{"formula": "S1 Se8(130) surface", "sg": "C2, no. 5", "xc": "r2SCAN+rVV10", "surface formation energy [J/m^2]": 0.2}
{"formula": "O5 P1 Sb1", "sg": "C2/c, no. 15", "xc": "DFT (r2SCAN)", "vibrational free energy F_vib at T = 50 K [meV atom⁻¹]": 93, "vibrational free energy F_vib at T = 100 K [meV atom⁻¹]": 92, "vibrational free energy F_vib at T = 200 K [meV atom⁻¹]": 85, "vibrational free energy F_vib at T = 298 K [meV atom⁻¹]": 72, "vibrational free energy F_vib at T = 600 K [meV atom⁻¹]": 2, "vibrational free energy F_vib at T = 1000 K [meV atom⁻¹]": -142}
{"formula": "H7 Mg2 Na1 Ru1", "sg": "P63/mmc, no. 194", "xc": "DFT (r2SCAN)", "E_hull [meV atom⁻¹]": 4, "cohesive energy of the solid [eV/atom]": 2.86, "theoretical density [g/cm^3]": 2.75}
{"formula": "Tl4SnS4", "sg": "P21/c", "xc": "r2SCAN+rVV10 shifted to the HSE06 gap", "refractive index at 20° from [001] at a wavelength of 589 nm": 3.14, "refractive index at 589 nm in a direction 34° from the a axis": 3.29, "refractive index at 589 nm for light polarized along b": 3.30}
{"formula": "Cs5RbBi2", "sg": "P-6m2", "xc": "r2SCAN+rVV10 shifted to the HSE06 gap", "calculated absorption onset energy minus bandgap [eV]": 0.36, "threshold energy for direct absorption of 10 per micrometer [eV]": 1.32, "direct absorption coefficient at 589 nm [per μm]": 26, "ideal PCE at 0.5 μm absorber thickness (direct transitions only) [%]": 4.2}
{"formula": "Au6In2Sn", "sg": "C2/m", "xc": "DFT (r2SCAN)", "n(Sn 5s) per atom summed over filled states": 1.7, "occupied Sn 5s band centre relative to EF [eV]": -7.28, "n(Sn 5p) per atom summed over filled states": 2.7, "occupied Sn 5p band centre relative to EF [eV]": -4.04}
{"formula": "Sr2NbN3", "sg": "C2/c", "xc": "r2SCAN+rVV10", "shear modulus G [GPa]": 42, "modulus of elasticity in tension [GPa]": 107}
{"formula": "Ag1 Br6 K1 Te1", "sg": "P312, no. 149", "xc": "hybrid DFT (HSE06)", "calculated smallest valence-to-conduction band separation at the same k-point [eV]": 2.89, "calculated band gap with SOC [eV]": 2.56, "calculated lowest direct bandgap including spin-orbit interaction [eV]": 2.56}
{"formula": "Al2 Cu8 Ga1(100) surface", "sg": "P-1, no. 2", "case": "10.6 Å thick film", "xc": "vdW-DF3-opt2", "vacuum work function [eV]": 4.7}
{"formula": "Cr1 Ga1 Ge1 O6", "sg": "P42nm, no. 102", "case": "at T = 300 K", "xc": "r2SCAN+U", "third- to second-order force ratio F3/F2 in percent at classical thermal displacements": 14, "four-phonon percentage of the total scattering rate of heat-carrying phonons": 5, "Wigner coherence term as a percentage of total κL": 6}
{"formula": "Ni1 Pd1 Sn4", "sg": "R-3m, no. 166", "xc": "r2SCAN+rVV10", "N(E) within ~0.2 eV of EF [states/eV per atom]": 0.367}
{"formula": "Fe1 Mn1 N2", "sg": "I-42d, no. 122", "case": "double counting: following, bands: r2scan, kelvin: 600", "xc": "r2SCAN+DMFT at 600 K, paramagnetic", "band gap of the paramagnetic state from DMFT [eV]": 0.0}
{"formula": "Pt1 Tl2", "sg": "Fm-3m, no. 225", "xc": "DFT (r2SCAN)", "theoretical density [g/cm^3]": 13.60, "decomposition energy (negative if stable) [meV atom⁻¹]": 5, "cohesive energy of the solid [eV/atom]": 3.41, "N(EF) [per eV per atom]": 0.349}
{"formula": "Eu1 O4 W1", "sg": "I41/a, no. 88", "xc": "r2SCANh", "magnetic moment [Bohr magnetons per atom]": 1.2}
{"formula": "Ca1 O5 Ti2", "sg": "Pbam, no. 55", "case": "calcium vacancy, under the most favorable growth conditions for the defect", "xc": "r2SCAN with HSE06 band edges", "remark": "further charges may be stable", "defect formation energy at mid-gap [eV]": 2.23}
{"formula": "Au1 Ba2 In4 Pt3", "sg": "P-4m2, no. 115", "xc": "DFT (r2SCAN)", "ωp [eV]": 3.97, "RMS Fermi velocity [×10⁵ m/s]": 5.51, "bulk resistivity × electron mean free path [×10⁻¹⁶ Ω m²]": 18.5, "plasma frequency along the direction where it is lowest [eV]": 3.06, "max. plasma freq. [eV]": 4.35, "resistivity–mean free path product along the best axis [×10⁻¹⁶ Ω m²]": 15.0}
{"formula": "Ca2 Fe2 O5", "sg": "Pnma, no. 62", "case": "at T = 300 K", "xc": "r2SCAN+U", "median MFP of heat-carrying phonons [nm]": 25, "median group speed of heat-conducting phonon modes [km s⁻¹]": 3.5, "median τ of heat-carrying phonons [ps]": 7.4}
{"formula": "In1 Mg2 Rh4 Ti1", "sg": "P4/mmm, no. 123", "xc": "DFT (r2SCAN)", "imaginary dielectric function ε2 (interband only) at 3 eV": 17, "imaginary dielectric function ε2 (interband only) at 5 eV": 8.3}
{"formula": "Bi2 O5 Ti1", "sg": "Cmcm, no. 63", "xc": "DFT (r2SCAN)", "volume per atom [Å³ per atom]": 16}
{"formula": "V2Ni6Cu", "sg": "P42/mnm", "xc": "DFT (r2SCAN)", "imaginary dielectric function ε2 (interband only) at 3 eV": 21, "imaginary dielectric function ε2 (interband only) at 5 eV": 6.0}
{"formula": "Li4 Np1 Sc3 Se8", "sg": "R-3m, no. 166", "xc": "DFT (r2SCAN)", "magnetic moment [Bohr magnetons per atom]": 0.0}
{"formula": "As1 In1 Mg1", "sg": "R-3m, no. 166", "xc": "r2SCAN+rVV10", "Bader volume averaged over Mg sites [Å^3]": 6.8, "Bader volume averaged over In sites [Å^3]": 29.0, "Bader volume averaged over As sites [Å^3]": 39.2}
{"formula": "monoclinic ZrO2", "sg": "P21/c, no. 14", "case": "titanium substitutional on zirconium complexed with a silicon substitutional on zirconium", "xc": "hybrid DFT (HSE06)", "remark": "some electrons of Si_Zr–Ti_Zr(-3) may be the host's own; some electrons of Si_Zr(-2) may be the host's own", "complex binding energy (energy released on pairing) for EF at the CBM [eV]": -0.16}
{"formula": "Gd4Si3S12", "sg": "R3c", "xc": "DFT (r2SCAN)", "energy separation to the next valence band of the same spin [eV]": 0.00}